Calculated properties

Cr₂AsO₆ (P4₂/mnm, #136)
functional: r2SCAN
unit cell volume: 169.7 Å³
number of formula units Z: 2

BaMgIn3 (I4mm)
functional: r²SCAN+rVV10
cell volume: 290.9 Å³
number of formula units Z: 2
volume per atom: 29.09 Å³

Y₃PbC (Pm3̄m, #221)
functional: r2SCAN
cell volume V: 118.2 Å³
number of formula units Z: 1
volume per atom: 23.65 Å³

Hf₂ZnAl (P4/mmm, #123)
functional: MACE-MPA-0 (machine-learned potential)
unit cell volume (4 atoms): 73.54 Å³
volume per atom: 18.38 Å³